HSE06 + SOC predicts that mobile electrons in SrY2GeN4 [No. 63] has a Seebeck coefficient (1e+18 cm⁻³ doping, 300 K) of -403 uV/K, a Seebeck coefficient (1e+19 cm⁻³ doping, 300 K) of -213 uV/K and a Seebeck coefficient (1e+20 cm⁻³ doping, 300 K) of -70 uV/K.
r²SCAN+U predicts that quadruple perovskite DyCu3Mn4O12 has an ε1 at 633 nm of 6.5 and an imaginary relative permittivity (2nk) at 633 nm of 4.1.
DFT-LDA predicts that the (11-20) surface plane of MgV4AlC2 [No. 187] (7.3 Å thick) has an electronic density of states near the Fermi level (within about 0.2 eV) of 0.849 states/eV per atom.
r2SCAN meta-GGA predicts that ScTaNi2Sn2 [No. 160] has a number of electrons in occupied 5s states per Sn atom of 1.4, a VBM-referenced center of mass of the occupied Sn 5s partial DOS of -7.87 eV, a number of electrons in occupied 5p states per Sn atom of 3.2 and a VBM-referenced center of mass of the occupied Sn 5p partial DOS of -2.80 eV.
r²SCAN+rVV10 gives Cs2PbUS4 [No. 10] an energy above hull (E_hull) of 0.0 meV per atom, a cohesive energy (E_coh) of 4.34 eV per atom, a ρ_calc of 5.67 g/cm^3 and a SOC-corrected formation energy of -1.436 eV per atom.
r²SCAN+U predicts that CuMn5(PO4)4 [No. 4] has a largest local spin moment inside an integration sphere of 4.23 μB, a mean spin-splitting energy over the uppermost 1 eV of the occupied bands of 0.006 eV, a mean spin-splitting energy over the first 1 eV of the unoccupied bands of 0.00 eV and an energy difference E_non-AM − EAM between the most stable non-altermagnetic and altermagnetic orders of -0.2 meV per magnetic atom.
r2SCAN meta-GGA gives Zn2PdO4 [No. 74] (300 K) a third-order force as a percentage of the second-order force for classical thermal displacements of 16, a 4ph percentage of the scattering rate of heat-carrying modes of 6 and a percentage contribution of tunneling to thermal conductivity of 2.
r2SCAN meta-GGA gives Ti5Zn [Cmmm] a Vzz(Zn) of 2.25 ×10²¹ V/m², an EFG asymmetry (Zn) of 0.21, a magnitude of the Zn quadrupole coupling constant of 6.65 MHz and a highest ν_NQR(Zn) of 1.98 MHz.
r2SCAN meta-GGA gives Ba2Mg3Ag2 [No. 12] an ε1 at 633 nm of -9.9 and an imaginary relative permittivity (2nk) at 633 nm of 12.
r²SCAN+rVV10 gives Co2TaTe6 [No. 12] a Bader volume averaged over Co sites of 11.9 Å3, a Bader volume averaged over Ta sites of 15.3 Å3 and a Bader volume averaged over Te sites of 31.3 Å3.
r2SCAN meta-GGA predicts that fluorine incorporated on the oxygen sublattice (site 2 of 2) in In2CrAlO6 [No. 146] (F doping level: 16.7%) has a theoretical largest eigenvalue gap in the neighborhood of the Fermi level of 1.735 eV and a theoretical gap between the highest occupied and lowest unoccupied levels of 0.000 eV.
r2SCAN meta-GGA gives Bi2GeS [No. 122] a lowest optical-branch frequency at the BZ center (negative for an imaginary mode) of -93.77 1/cm.
r²SCAN+rVV10 shifted to the HSE06 gap gives TlAcSeS [No. 160] a theoretical absorption threshold measured from the band-gap energy of 0.50 eV, a direct absorption edge (α = 10 μm⁻¹) of 3.68 eV, a direct absorption coefficient at 589 nm of 0.00 per μm and a theoretical maximum power conversion efficiency of a 0.5 μm thick solar cell from direct absorption of 5.5 %.
r²SCAN + SOC predicts that Fe3C [No. 182] has a MAE per unit volume of 1.26 MJ/m³, an anisotropy energy E_ani of 0.11 meV per magnetic atom, an anisotropy field of 1.6 T, a hardness parameter κ of 0.63, a BH_max limit of 793 kJ/m³ and a spin-only magnetisation of 2.00 T. When Fe3C (cementite, Pnma) is measured, the magnetic anisotropy constant is 0.334 MJ/m³ (magnetocrystalline anisotropy energy) and the saturation magnetisation is 1.24 T.
r²SCAN+rVV10 predicts that Rb3AgSe2 [No. 167] has a shear modulus μ of 6.1 GPa, an elastic modulus of 16.4 GPa, a Poisson's ratio ν of 0.35, a ρ_calc of 3.75 g/cm^3, a hydrostatic bulk modulus of 18.0 GPa and a universal elastic anisotropy index of 0.26.
r2SCAN meta-GGA predicts that Ca4AgZn [P4/mmm] has a formation energy per atom of -0.18 eV per atom.